DFT results

At the HSE06 level, TaZr (P4/nmm) shows a volume of the conventional unit cell (4 atoms) of 82.59 Å³.